Calculated properties

Q: What does DFT-r2SCAN give for GaZn2Rh4V in #123?
A: The real part ε1 of the complex permittivity for 633 nm light is 15 and the imaginary relative permittivity (2nk) at 633 nm is 31.

Q: What does DFT-r2SCAN give for Ag2Mg2Y in #139?
A: The real part ε1 of the complex permittivity for 633 nm light is -8.9 and the imaginary relative permittivity (2nk) at 633 nm is 11.

Task: estimate the DFT-r2SCAN result for AgMg5Ca6 in #65.
Answer: real part ε1 of the complex permittivity for 633 nm light -6.2 and imaginary relative permittivity (2nk) at 633 nm 7.6

Q: What does DFT-r2SCAN give for Zn4WHf in #216?
A: The real part ε1 of the complex permittivity for 633 nm light is 7.7 and the imaginary relative permittivity (2nk) at 633 nm is 18.

Q: What does DFT-r2SCAN give for Pd8Nb2Ti in #12?
A: The real part ε1 of the complex permittivity for 633 nm light is 6.8 and the imaginary relative permittivity (2nk) at 633 nm is 31.

Q: What does DFT-r2SCAN give for AuScSi in #186?
A: The real part ε1 of the complex permittivity for 633 nm light is 17 and the imaginary relative permittivity (2nk) at 633 nm is 25.

Task: estimate the r2SCAN+rVV10 result for Sn2InGeTe4 in #10.
Answer: real part ε1 of the complex permittivity for 633 nm light -13 and imaginary relative permittivity (2nk) at 633 nm 48

Task: estimate the DFT-r2SCAN result for Ga2Cu4Sc3 in #12.
Answer: real part ε1 of the complex permittivity for 633 nm light -8.0 and imaginary relative permittivity (2nk) at 633 nm 12

Q: What does DFT-r2SCAN give for Pd3SrSi2 in #191?
A: The real part ε1 of the complex permittivity for 633 nm light is -4.6 and the imaginary relative permittivity (2nk) at 633 nm is 11.

Task: estimate the DFT-r2SCAN result for VRhGa2 in P4/mmm.
Answer: real part ε1 of the complex permittivity for 633 nm light 0.07 and imaginary relative permittivity (2nk) at 633 nm 21

Task: estimate the DFT-r2SCAN result for TmCo6Ge6 in P6/mmm.
Answer: real part ε1 of the complex permittivity for 633 nm light 6.5 and imaginary relative permittivity (2nk) at 633 nm 15

Task: estimate the DFT-r2SCAN result for LaRhTl in P-62m.
Answer: real part ε1 of the complex permittivity for 633 nm light 2.6 and imaginary relative permittivity (2nk) at 633 nm 20

Q: What does DFT-r2SCAN give for Co2PdGa3 in P4/mmm?
A: The real part ε1 of the complex permittivity for 633 nm light is 2.0 and the imaginary relative permittivity (2nk) at 633 nm is 12.

Q: What does DFT-r2SCAN give for ZnPd4Ba2As3 in #115?
A: The real part ε1 of the complex permittivity for 633 nm light is -7.1 and the imaginary relative permittivity (2nk) at 633 nm is 11.

Task: estimate the DFT-r2SCAN result for PdMg3Y3Si2 in #189.
Answer: real part ε1 of the complex permittivity for 633 nm light 5.9 and imaginary relative permittivity (2nk) at 633 nm 20

Q: What does DFT-r2SCAN give for LiEu4B3N6 in Im-3m?
A: The real part ε1 of the complex permittivity for 633 nm light is 2.1 and the imaginary relative permittivity (2nk) at 633 nm is 2.9.